When R-3 Ba2BiSbO6(01-12) on I-42m Cu2CdGeTe4(001) is calculated with r²SCAN+rVV10, the minimum atom–atom distance between film and substrate is 1.90 Å.

We ran r²SCAN+rVV10 on the Mo₂N(001)/Ge₂As₂Te₅(0001) interface and found that its minimum atom–atom distance between film and substrate is 2.68 Å and its interface dipole (ID) is -0.36 eV.

When Fd-3m YPt2(100) on P4/nmm WO3(001) is calculated with r²SCAN+rVV10, the minimum atom–atom distance between film and substrate is 2.18 Å and the interface dipole (ID) is -2.99 eV.

We ran r²SCAN+rVV10 on the Ag(100)/Sr₂Ta₂O₇(010) interface, coincidence cell 2 and found that its minimum atom–atom distance between film and substrate is 2.43 Å and its interface dipole (ID) is 0.970 eV.

When the Mo(100)/Mg₂SiO₄(010) interface is calculated with r²SCAN+rVV10, the minimum atom–atom distance between film and substrate is 2.12 Å and the interface dipole (ID) is 1.10 eV.

When the ZrIr₃(110)/LiZnP(110) interface is calculated with r²SCAN+rVV10, the minimum atom–atom distance between film and substrate is 2.23 Å and the interface dipole (ID) is 1.18 eV.

We ran r²SCAN+rVV10 on Cmcm HfSi2(010) on F-43m CdS(100) and found that its minimum atom–atom distance between film and substrate is 2.53 Å and its interface dipole (ID) is -2.53 eV.

We ran r²SCAN+rVV10 on the Ni₃S₂(011̄2)/Ga₂AsP(100) [zincblende (110)] interface and found that its minimum atom–atom distance between film and substrate is 2.25 Å and its interface dipole (ID) is -0.49 eV.